First-principles data

crystal  symmetry  functional  remark  result
Bi2Fe2O7  Fd-3m  r2SCAN+U  -  number of 6s electrons per bismuth atom in filled states 1.8; occupied Bi 6s band center relative to the Fermi level -8.13 eV; number of 6p electrons per bismuth atom in filled states 1.2; occupied Bi 6p band center relative to the Fermi level -4.14 eV; number of 3d electrons per iron atom in filled states 5.6; occupied Fe 3d band center relative to the Fermi level -5.98 eV
Sr10MgRu4O20  I4/m  r2SCAN and HSE06  -  strongest infrared line wavenumber 656 cm⁻¹; band strength A of the most intense IR absorption 12280 km/mol; total integrated IR intensity 53521 km/mol; highest longitudinal-optic (LO) polar mode frequency 770 cm⁻¹
Zn7S5Se2  C2/m  MACE-MPA-0 (machine-learned potential)  -  lowest Γ-point phonon frequency excluding acoustic modes (imaginary reported as negative) -59.03 cm⁻¹
AlAs0.6875Sb0.3125–In0.5Ga0.5As0.875P0.125 heterointerface, strained to InP (110)  -  HSE06 + spin-orbit coupling  -  conduction band step from AlAs0.6875Sb0.3125 to In0.5Ga0.5As0.875P0.125 -0.787 eV; valence band step from In0.5Ga0.5As0.875P0.125 to AlAs0.6875Sb0.3125 -0.075 eV; theoretical energy gap of AlAs0.6875Sb0.3125 1.586 eV; theoretical energy gap of In0.5Ga0.5As0.875P0.125 0.725 eV
SrPd3Si  P4/nmm  r²SCAN  metallic, and in good metals electrons carry most of the heat  ratio of bulk to shear moduli (K/G) 2.54; v_l 4.61 km s⁻¹; transverse elastic wave velocity v_t 2.34 km s⁻¹; average elastic wave velocity v_m 2.62 km s⁻¹; Debye temperature θ_D 293 K; amorphous limit of the lattice thermal conductivity 0.73 W/m·K
KZr2Nb2Ge2O  P4/nmm  r²SCAN  -  atomic volume 18.9 Å³/atom
CoRhIr2  I4/mmm  r²SCAN  -  small-sphere absorption in water over the 400–700 nm range 6.7 μm²/μm³; small-sphere absorption in water over the 700–1350 nm range 2.1 μm²/μm³
crystalline MoTiN2 electrode on a-Al2O3, interfacial oxygen 4.5 nm⁻²  -  r²SCAN  a learned potential made the glass  work function Φ of the detached electrode 5.772 eV